Calculated properties

DFT-r2SCAN run on AgRhAsO6 (P-31c) finished: Curie Weiss temperature = 35 K
r2SCAN+rVV10 run on Sr2BrCl3 (Amm2) finished: distance to the next valence band = 0.32 eV
r2SCAN with HSE06 band edges run on AlSr2BaO4F (I4/mcm), Ba-site K (remark: further charges may be stable) finished: zero phonon line (electron capture at charge 0) = 5.03 eV, relaxation energy (electron capture at charge 0) = 1.22 eV, mean phonon energy (electron capture at charge 0) = 57 meV, lower bound on the Huang Rhys factor (electron capture at charge 0) = 21.4, classical barrier to nonradiative capture (electron capture at charge 0) = 2.97 eV, emission peak if radiative (electron capture at charge 0) = 3.81 eV
DFT-HSE06 run on TiCsI3 (C2/c) finished: calculated least direct gap = 2.58 eV, calculated band gap with spin-orbit coupling = 2.48 eV